At the r2SCAN+rVV10 with HSE06 band edges level, the V$_\text{H}$ defect in magnesium chloride diammoniate [#12] (8j site at (0.19, 0.4, 0.86)) (remark: The perfect crystal gains by a distortion that a defect or a carrier set off in another calculation, so it is probably unstable at 0 K, and these numbers are for the undistorted form) shows a zero-phonon line (ZPL) for hole capture at q = -1 of 3.26 eV, a Franck-Condon shift d$_{FC}$ for capture of a hole by a center of charge -1 of 1.16 eV, an average phonon energy for hole capture in charge state -1 of 105 meV, a ΔE$_b$ (classical, nonradiative hole capture, q = -1) of 0.96 eV, a PL peak position for radiative hole capture by the -1 charge state of 2.11 eV and a full width at half maximum of the emission band at room temperature for hole capture at charge -1 of 0.83 eV.
At the r2SCAN+rVV10 with HSE06 band edges level, the Co$_\text{Pb}$ defect in orthorhombic lead(II) oxide shows a zero-phonon line (ZPL) for hole capture at q = 0 of 1.62 eV, a Franck-Condon shift d$_{FC}$ for capture of a hole by a center of charge 0 of 1.01 eV, an average phonon energy for hole capture in charge state 0 of 48 meV, a lower limit on the Huang–Rhys factor for hole capture by a center of charge 0 of 21.0, a ΔE$_b$ (classical, nonradiative hole capture, q = 0) of 0.09 eV and a PL peak position for radiative hole capture by the 0 charge state of 0.61 eV.
According to r2SCAN with HSE06 band edges, the Al$_\text{Si}$ defect in Sr$_8$PtSi$_2$O$_{14}$ [#5] (remark: further charges may be stable) has a zero-phonon energy for electron capture at a centre of charge 0 of 3.05 eV, a lattice relaxation energy for electron capture by the 0 charge state of 0.86 eV, an average vibrational quantum for electron capture by a centre of charge 0 of 63 meV, a Huang–Rhys factor S (lower bound, electron capture, q = 0) of 13.6, a classical NMP barrier (e⁻ capture, initial charge state 0) of 1.40 eV and a free-to-bound emission peak (radiative electron capture, initial q = 0) of 2.19 eV.
At the hybrid DFT (HSE06) level, the Pt$_\text{Si}$ defect in α-quartz silica shows a zero-phonon energy for electron capture at a centre of charge 0 of 4.38 eV, a lattice relaxation energy for electron capture by the 0 charge state of 1.13 eV, an average vibrational quantum for electron capture by a centre of charge 0 of 90 meV, a Huang–Rhys factor S (lower bound, electron capture, q = 0) of 12.5, a classical NMP barrier (e⁻ capture, initial charge state 0) of 2.35 eV and a free-to-bound emission peak (radiative electron capture, initial q = 0) of 3.26 eV.
At the r2SCAN with HSE06 band edges level, the Mn$_\text{Zn}$ defect in Sr$_2$ZnN$_2$ [#139] shows a zero-phonon energy for electron capture at a centre of charge +1 of 1.03 eV.
According to r2SCAN with HSE06 band edges, the F$_\text{O}$ defect in Ba$_2$BiSbO$_6$ [#148] has a zero-phonon line (ZPL) for hole capture at q = -1 of 2.01 eV, a Franck-Condon shift d$_{FC}$ for capture of a hole by a center of charge -1 of 1.11 eV, an average phonon energy for hole capture in charge state -1 of 47 meV and a lower limit on the Huang–Rhys factor for hole capture by a center of charge -1 of 23.7.
According to r2SCAN with HSE06 band edges, the V$_\text{S}$ defect in Zn$_4$SeS$_3$ [#160] (Wyckoff position 3a (0, 0, 0.56)) (remark: further charges may be stable) has a zero-phonon line (ZPL) for hole capture at q = +1 of 1.64 eV, a Franck-Condon shift d$_{FC}$ for capture of a hole by a center of charge +1 of 1.06 eV, an average phonon energy for hole capture in charge state +1 of 16 meV, a lower limit on the Huang–Rhys factor for hole capture by a center of charge +1 of 65.7, a ΔE$_b$ (classical, nonradiative hole capture, q = +1) of 0.08 eV and a PL peak position for radiative hole capture by the +1 charge state of 0.58 eV.
According to r2SCAN with HSE06 band edges, interstitial Ge in gamma-Ge3N4 [Fd-3m] (remark: further charges may be stable) has a zero-phonon line (ZPL) for hole capture at q = 0 of 2.22 eV, a Franck-Condon shift d$_{FC}$ for capture of a hole by a center of charge 0 of 0.41 eV, an average phonon energy for hole capture in charge state 0 of 72 meV, a lower limit on the Huang–Rhys factor for hole capture by a center of charge 0 of 5.7, a ΔE$_b$ (classical, nonradiative hole capture, q = 0) of 1.95 eV and a PL peak position for radiative hole capture by the 0 charge state of 1.80 eV.
At the r2SCAN+rVV10 with HSE06 band edges level, the V$_\text{S}$ defect in Ca$_2$Sb$_2$S$_5$ [#14] (4e Wyckoff site, (x, y, z) = (0.5, 0.01, 0.65)) (remark: further charges may be stable) shows a zero-phonon energy for electron capture at a centre of charge +2 of 1.08 eV, a lattice relaxation energy for electron capture by the +2 charge state of 0.78 eV, an average vibrational quantum for electron capture by a centre of charge +2 of 17 meV, a Huang–Rhys factor S (lower bound, electron capture, q = +2) of 45.9 and a classical NMP barrier (e⁻ capture, initial charge state +2) of 0.03 eV.
At the r2SCAN with HSE06 band edges level, the Mn$_\text{Cu}$ defect in LaCuSe$_2$ [#14] (remark: further charges may be stable) shows a zero-phonon line (ZPL) for hole capture at q = 0 of 1.42 eV, a Franck-Condon shift d$_{FC}$ for capture of a hole by a center of charge 0 of 0.20 eV, an average phonon energy for hole capture in charge state 0 of 19 meV and a PL peak position for radiative hole capture by the 0 charge state of 1.22 eV.
According to r2SCAN with HSE06 band edges, the V$_\text{O}$ defect in BaZn(BO$_3$)F [#174] (remark: further charges may be stable) has a zero-phonon energy for electron capture at a centre of charge +1 of 2.91 eV and a lattice relaxation energy for electron capture by the +1 charge state of 2.38 eV.
At the r2SCAN with HSE06 band edges level, the N$_\text{Ga}$ defect in GaAl$_2$N$_3$ [#8] (Wyckoff position 2a (0, 0, 0)) shows a zero-phonon energy for electron capture at a centre of charge +1 of 2.37 eV, a lattice relaxation energy for electron capture by the +1 charge state of 0.76 eV, an average vibrational quantum for electron capture by a centre of charge +1 of 69 meV, a Huang–Rhys factor S (lower bound, electron capture, q = +1) of 11.0, a classical NMP barrier (e⁻ capture, initial charge state +1) of 0.85 eV and a free-to-bound emission peak (radiative electron capture, initial q = +1) of 1.61 eV.